According to LDA+U, the zinc iron oxide ZnFeO₂ in Pmmm has a total spin moment of 0.00 μB/formula unit.
According to MS0, the lanthanum manganese aluminum carbide La₂Mn₂Al₂C in C2/m (remark: another spin order may be lower) has a magnetic moment of 5.89 μB per formula unit.
At the PBE+U level, rhombohedral FeF₃ shows a total magnetic moment per formula unit of 0.00 μB.
According to r2SCAN meta-GGA, the lithium palladium copper hydride Li₃Pd₂CuH₉ in P3̄m1 has a magnetic moment of 0.00 μB/formula unit.
According to r2SCAN meta-GGA, the lithium rhodium oxide Li₇RhO₆ in R3 has a magnetic moment of 2.00 μB/formula unit.
At the HSE06 hybrid DFT level, MnAgZnIn in P4mm (remark: doubtful: it relaxed to a cell whose proportions differ from the given one's by over 8%; another spin order may be lower) shows a magnetic moment per formula unit of 3.93 μB.
At the r2SCAN meta-GGA level, the uranium iron phosphide U₂Fe₁₂P₇ in P6̄ shows a total spin moment of 3.29 μB per formula unit.
At the r2SCAN meta-GGA level, the yttrium zinc germanide YZn₄Ge₂ in Pbam shows a net moment of 0.00 μB/formula unit.